Formula  Symmetry  Functional  Remark  Result
LuAuH2F2  R3m, #160  PBE+D3(BJ)  -  conventional cell volume (hexagonal axes, Z = 3) 262.7 Å³
NiAgBi4  P4/mmm, #123  MACE-MPA-0 (machine-learned potential)  -  conventional cell volume 163.6 Å³; number of atoms in the cell 6
CsTi3O6  Immm  r2SCAN  -  conventional cell volume (40 atoms) 590.0 Å³
Ni4AgSe8  F-43m, #216  HSE06  doubtful: the cells may be in different spin or electronic states, so their differences needn't come from the stated change  conventional cell volume 1050 Å³; number of atoms in the cell 52; volume per atom 20.18 Å³
ThRhGeH  P4/nmm, #129  r2SCAN  -  conventional cell volume (Z = 2) 128.7 Å³; volume per atom 16.09 Å³
Sc2CS  R-3m  PET-OMat-S (machine-learned potential)  -  conventional cell volume (hexagonal axes) 184.1 Å³; number of atoms in the cell 12; volume per atom 15.34 Å³
C14H12Br2N8O4Pd  P-1, #2  r²SCAN+rVV10  -  conventional cell volume (41 atoms) 444.4 Å³; volume per atom 10.84 Å³
Fe4Ge(BO3)4(SO4)2  P-3, #147  r²SCAN+U+rVV10  -  conventional cell volume (Z = 1) 306.3 Å³
Ti3AlH  Pm-3m, #221  r2SCAN  -  conventional cell volume 67.15 Å³; number of formula units Z 1
ZnHg5Se4Te2  P3m1  r²SCAN+SOC  -  conventional cell volume (Z = 1) 361.1 Å³
MnAs  Pnma, #62  PBEsol  -  conventional cell volume (8 atoms) 108.4 Å³
Ag5IO6  R-3c, #167  SCAN  -  conventional cell volume (hexagonal axes, 72 atoms) 975.6 Å³